Simulation summary

double perovskite Ba2ScNbO6 | MACE-MPA-0 (machine-learned potential) | unit cell volume (Z = 4): 577.4 Å³ | volume per atom: 14.44 Å³
BaAs2 (P6/mmm, no. 191) | GGA-PBE | unit cell volume (3 atoms): 86.53 Å³ | volume per atom: 28.84 Å³
Ru2CuAl3 (Cmmm, no. 65) | GGA-PBEsol | unit cell volume: 156.5 Å³ | number of atoms in the cell: 12
CaZnMn2N4 (R3m, no. 160) | r²SCAN | unit cell volume (hexagonal axes): 249.1 Å³ | number of atoms in the cell: 24
Ce3Th2O10 (C2/m) | r2SCAN+U | unit cell volume: 417.6 Å³ | number of atoms in the cell: 30 | volume per atom: 13.92 Å³
Ag2CdSnS2Se2 (C2, no. 5) | HSE | unit cell volume (Z = 2): 422.7 Å³
spinel Ga2ZnO4 | MACE-MPA-0 (machine-learned potential) | unit cell volume: 605.6 Å³ | number of atoms in the cell: 56
pentaniobium trisilicide (I4/mcm, no. 140) | MACE-MPA-0 (a learned potential that was trained on PBE), at its own relaxed structure and not DFT's | unit cell volume (32 atoms): 516.2 Å³